Simulation summary

With DFT-PBEsol, we obtain for Ca2SnS3 [P-3m1] a lowest ω_opt(Γ) (< 0 if imaginary) of 64.00 cm-1, a one-third of the trace of the high-frequency dielectric tensor of 7.317 and a static refractive index n(0) averaged over directions of 2.705.